Ca1 F11 Ta2 (Ibam, orthorhombic)
functional: r2SCAN
magnetic moment on the tantalum atom: 0.20 Bohr magnetons

Al1 Co1 Ga2 Ir2 Zr3 (Amm2, orthorhombic)
functional: r2SCAN
magnetic moment on the cobalt atom: 0.95 Bohr magnetons

Ge1 Mn1 Zr1 (P-62m, hexagonal)
functional: r2SCAN
magnetic moment on the zirconium atom: -0.39 Bohr magnetons
magnetic moment on the manganese atom: 3.50 Bohr magnetons

C26H20FeN10O4S2 (P-1)
functional: r2SCAN+rVV10
magnetic moment on the iron atom: 3.46 Bohr magnetons

Co1 V11 (Immm, orthorhombic)
functional: r2SCAN
magnetic moment on the cobalt atom: -0.69 Bohr magnetons

Mn1 O6 Y2 Zn1 (P21/c, monoclinic)
functional: r2SCAN+U
magnetic moment on the manganese atom: 2.62 Bohr magnetons

Cu1 Sr1 Te3 V1 (P21/m, monoclinic)
functional: r2SCAN+rVV10
magnetic moment on the copper atom: -0.07 Bohr magnetons
magnetic moment on the vanadium atom: 2.24 Bohr magnetons

chromium oxybromide (Pmmn, orthorhombic)
functional: r2SCAN+U+rVV10
magnetic moment on the chromium atom: 2.47 Bohr magnetons

Na1 Np1 O3 (Cc, monoclinic)
functional: r2SCAN
magnetic moment on the neptunium atom: 1.75 Bohr magnetons